DFT results

* Sc2Se2Te in Immm, no. 71: rev-vdW-DF2 volume of the unit cell 264.6 Å³, number of formula units Z 2